Simulation summary

At the DFT-r2SCAN level, Mg3IrCu2In3 [P-62m] shows a dNN(Mg–Ir) of 2.64 angstrom, a dNN(Mg–Cu) of 2.79 angstrom and a dNN(Ir–In) of 2.87 angstrom. At the r2SCAN+rVV10 level, calcium indium chloride (CaIn2Cl6) [C2/c] shows a dNN(In–Cl) of 2.44 angstrom and a dNN(Ca–Cl) of 2.72 angstrom. At the DFT-r2SCAN level, lithium strontium titanium sulfide (Li2SrTiS4) [I-42m] shows a dNN(Ti–S) of 2.27 angstrom, a dNN(Li–S) of 2.48 angstrom and a dNN(Sr–S) of 3.09 angstrom. According to DFT-r2SCAN, lanthanum manganese silicide (LaMn2Si2) [Imma] has a closest Si–Si contact distance of 2.41 angstrom, a dNN(Mn–Si) of 2.52 angstrom and a dNN(La–Si) of 3.17 angstrom. According to r2SCAN+rVV10, C8HCsN4O2 [P-1] has a dNN(N–H) of 1.03 angstrom, a dNN(C–N) of 1.16 angstrom, a dNN(C–O) of 1.21 angstrom, a closest C–C contact distance of 1.39 angstrom and a dNN(Cs–O) of 3.16 angstrom. At the DFT-r2SCAN level, the Ca-Pb compound Ca5Pb3 [P6_3mc] shows a dNN(Ca–Pb) of 3.13 angstrom. According to DFT-r2SCAN, Sr3Pt7Al2 [R-3m] has a dNN(Pt–Al) of 2.50 angstrom, a closest Pt–Pt contact distance of 2.80 angstrom, a dNN(Sr–Al) of 3.25 angstrom and a dNN(Sr–Pt) of 3.26 angstrom. According to DFT-r2SCAN, WCoPt6 [C2/m] has a dNN(W–Pt) of 2.72 angstrom, a closest Pt–Pt contact distance of 2.73 angstrom and a dNN(Co–Pt) of 2.76 angstrom.